DFT results

Sn2GeO6 (P21/c) by r2SCAN+rVV10 => volume of the conventional unit cell 789.1 Å³, number of atoms in the cell 72
Cu-Zn-Ga compound CuZn<sub>2</sub>Ga (Pmm2) by r2SCAN+SOC => volume of the conventional unit cell (Z = 1) 55.31 Å³, volume per atom 13.83 Å³
Mn-Co-Ni compound MnCo<sub>3</sub>Ni<sub>3</sub> (P6<sub>3</sub>/m) by SevenNet-0 (machine-learned potential) => volume of the conventional unit cell 154.3 Å³, number of formula units Z 2
Sr<sub>2</sub>GeSi<sub>2</sub>O<sub>8</sub> (P4bm) by SevenNet-l3i5 (machine-learned potential) => volume of the conventional unit cell 354.1 Å³, number of atoms in the cell 26, volume per atom 13.62 Å³
Y<sub>4</sub>As<sub>2</sub>Te<sub>3</sub> (P-6m2) by r²SCAN => volume of the conventional unit cell 287.3 Å³, number of formula units Z 1
V2Cu5Ni (P-4m2) by LDA => volume of the conventional unit cell 90.04 Å³, number of atoms in the cell 8
tolbachite (copper(II) chloride) (C2/m) by r²SCAN => volume of the conventional unit cell (6 atoms) 137.2 Å³
MgSe (P4/nmm) by r²SCAN => volume of the conventional unit cell (4 atoms) 99.52 Å³